crystal & system & method & remark & unpaired electrons (charge +3) & unpaired electrons (charge +2) & unpaired electrons (charge +1) & unpaired electrons (charge -1) \\
\hline
m-ZrO$_2$ & Cu at an interstitial site & r²SCAN with HSE06 band edges & further charges may be stable & 0.00 & 1 & 0.00 & 0.00 \\